We ran LDA on Cu2SnS3 in Cc and found that its cell volume is 454.4 Å³, its number of atoms in the cell is 24 and its volume per atom is 18.93 Å³.
When monoclinic NiAu3W in C2/c is calculated with r²SCAN, the cell volume is 314.9 Å³, the number of atoms in the cell is 20 and the volume per atom is 15.75 Å³.
When Li2YBiTe4 in P2/m is calculated with GGA-PBEsol, the cell volume (Z = 1) is 224.5 Å³.
When Zn2Ti3O8 in P-1 is calculated with r²SCAN, the cell volume is 267.0 Å³ and the number of formula units Z is 2.
We ran WC on rhombohedral Li2SbNbO6 in R-3 and found that its cell volume (hexagonal axes) is 323.1 Å³ and its number of atoms in the cell is 30.
When trigonal Ga3PAsSb in P3m1 is calculated with GGA-PBE, the cell volume is 148.9 Å³ and the number of formula units Z is 1.
When FeAg2Al3Ga3 in P-62m is calculated with r²SCAN, the cell volume is 139.6 Å³, the number of formula units Z is 1 and the volume per atom is 15.51 Å³.
We ran r2SCAN+rVV10 on tetragonal CuAg2SbS4 in I-4 and found that its cell volume is 353.3 Å³, its number of atoms in the cell is 16 and its volume per atom is 22.08 Å³.
We ran r2SCAN+U on Rb2LiPuBr6 in P21/c and found that its cell volume is 676.6 Å³ and its number of formula units Z is 2.
When MgTaOsGa in F-43m is calculated with r²SCAN, the cell volume is 246.2 Å³ and the number of atoms in the cell is 16.
When In5PAs4 in I-4 is calculated with GGA-PBEsol, the cell volume is 552.1 Å³ and the number of formula units Z is 2.
We ran SOGGA on AlMo3C2 MAX phase and found that its cell volume (12 atoms) is 145.9 Å³.